Simulation summary

HfSi(210) deposited on Sr$_2$Sn(100) by r2SCAN+rVV10 => shortest distance across 2.92 Å, interface dipole 2.05 eV
Ni2NbAl (space group P63/mmc) by r²SCAN => formation energy -0.47 eV/atom